Task: estimate the PBEsol+DMFT result for Mn1 Ti1 W2 (F4̄3m).
Answer: electronic specific heat coefficient C_el/T 5.768 mJ/(mol K²)

Q: What does PBEsol+DMFT give for Al4 Co5 Cu1 (P4/mmm) (under an applied pressure of 10 GPa)?
A: The electronic specific heat coefficient C_el/T is 18.21 mJ/(mol K²).

Q: What does PBEsol+DMFT give for the (100) surface of Mo7 V5 (C2/m) (film thickness 6.5 Å)?
A: The electronic specific heat coefficient C_el/T is 45.44 mJ/(mol K²).

Task: estimate the PBEsol+DMFT result for Co4 Pd1 (R3̄m).
Answer: electronic specific heat coefficient C_el/T 76.35 mJ/(mol K²)

Task: estimate the PBEsol+DMFT result for Ge2 Mo1 Si4 Ti2 (C222).
Answer: electronic specific heat coefficient C_el/T 6.741 mJ/(mol K²)

Task: estimate the PBEsol+DMFT result for La2 Ni1 S1 (Cmcm).
Answer: electronic specific heat coefficient C_el/T 7.108 mJ/(mol K²)

Q: What does PBEsol+DMFT give for the (001) surface of Ge1 V1 Zr1 (I4/mmm) (film thickness 7.2 Å)?
A: The electronic specific heat coefficient C_el/T is 8.793 mJ/(mol K²).

Q: What does PBEsol+DMFT give for Ni1 Pt1 Zr2 (Amm2)?
A: The electronic specific heat coefficient C_el/T is 5.404 mJ/(mol K²).

Task: estimate the PBEsol+DMFT result for trichromium silicide (Cr3Si) (Fm3̄m) (uniaxial strain ε = -0.8% along [001]).
Answer: electronic specific heat coefficient C_el/T 16.376 mJ/(mol K²)

Q: What does PBEsol+DMFT give for the (100) surface of Nb2Fe (I4/mcm) (9.0 Å film)?
A: The electronic specific heat coefficient C_el/T is 17.157 mJ/(mol K²).

Q: What does PBEsol+DMFT give for Co1 V1 (Pm3̄m)?
A: The electronic specific heat coefficient C_el/T is 28.60 mJ/(mol K²).

Q: What does PBEsol+DMFT give for the (100) surface of Ag1 Rh2 Zr2 (P4/mbm) (film thickness 3.7 Å)?
A: The electronic specific heat coefficient C_el/T is 8.630 mJ/(mol K²).

Q: What does PBEsol+DMFT give for the (112̄0) surface of Co2 Ni3 Pt2 (R3m) (film thickness 3.9 Å)?
A: The electronic specific heat coefficient C_el/T is 259.42 mJ/(mol K²).

Q: What does PBEsol+DMFT give for nickel disulphide (NiS2) (R3̄m)?
A: The electronic specific heat coefficient C_el/T is 4.866 mJ/(mol K²).

Q: What does PBEsol+DMFT give for Ga2 Hf6 Ni1 (P6̄2m) (uniaxial strain ε = -0.5% along [0001])?
A: The electronic specific heat coefficient C_el/T is 23.112 mJ/(mol K²).

Q: What does PBEsol+DMFT give for Ta4CrC4 (I4/m)?
A: The electronic specific heat coefficient C_el/T is 10.809 mJ/(mol K²).

Task: estimate the PBEsol+DMFT result for Al1 C1 Co1 Fe2 (P4/mmm) (under an applied pressure of 6 GPa).
Answer: electronic specific heat coefficient C_el/T 26.710 mJ/(mol K²)

Task: estimate the PBEsol+DMFT result for PbMoSe3Te (Pm).
Answer: electronic specific heat coefficient C_el/T 9.084 mJ/(mol K²)

Q: What does PBEsol+DMFT give for Cr5 Fe1 (Cmmm)?
A: The electronic specific heat coefficient C_el/T is 45.612 mJ/(mol K²).

Task: estimate the PBEsol+DMFT result for Cd1 Ni2 Zr1 (P4/mmm).
Answer: electronic specific heat coefficient C_el/T 7.984 mJ/(mol K²)

Task: estimate the PBEsol+DMFT result for C2 Co1 Sc1 (P4/nmm).
Answer: electronic specific heat coefficient C_el/T 1.616 mJ/(mol K²)

Task: estimate the PBEsol+DMFT result for Ge1 Mo1 O2 (P3m1) (at the lattice parameters of MoSnO₂).
Answer: electronic specific heat coefficient C_el/T 5.472 mJ/(mol K²)

Q: What does PBEsol+DMFT give for a slab cut parallel to the (100) plane of Pd2 Pt2 Sn1 (~9 Å thick ({100} of the parent tetragonal lattice))?
A: The electronic specific heat coefficient C_el/T is 8.330 mJ/(mol K²).

Q: What does PBEsol+DMFT give for Al1 Ir2 Ti1 (Fm3̄m)?
A: The electronic specific heat coefficient C_el/T is 13.972 mJ/(mol K²).

Q: What does PBEsol+DMFT give for Mo2 Nb3 Ru1 (P4/mmm) (at the lattice parameters of V₃Mo₂Ru)?
A: The electronic specific heat coefficient C_el/T is 8.316 mJ/(mol K²).

Q: What does PBEsol+DMFT give for C1 Fe1 Y2 Zn1 (P4/mmm)?
A: The electronic specific heat coefficient C_el/T is 6.435 mJ/(mol K²).

Q: What does PBEsol+DMFT give for ordered Zr₀.₂₅Ti₀.₇₅N (I4/mmm)?
A: The electronic specific heat coefficient C_el/T is 2.504 mJ/(mol K²).

Task: estimate the PBEsol+DMFT result for Fe1 Sn4 (P4/mcc) (under biaxial strain of +1% in the (001) plane) (remark: doubtful: the k-mesh, or the interpolation on it, may be too coarse).
Answer: electronic specific heat coefficient C_el/T 7.325 mJ/(mol K²)

Q: What does PBEsol+DMFT give for NbCr3C4 (Pm-3m) (-3% biaxial strain in the (001) plane, other dimensions held)?
A: The electronic specific heat coefficient C_el/T is 27.552 mJ/(mol K²).

Q: What does PBEsol+DMFT give for Ag6 Al1 Co1 (P4/mmm) (under biaxial strain of +0.75% in the (001) plane)?
A: The electronic specific heat coefficient C_el/T is 44.184 mJ/(mol K²).

Q: What does PBEsol+DMFT give for niobium triselenide (NbSe3) (P2₁/m)?
A: The electronic specific heat coefficient C_el/T is 3.512 mJ/(mol K²).

Q: What does PBEsol+DMFT give for Co1 Sn1 (C2/m)?
A: The electronic specific heat coefficient C_el/T is 5.390 mJ/(mol K²).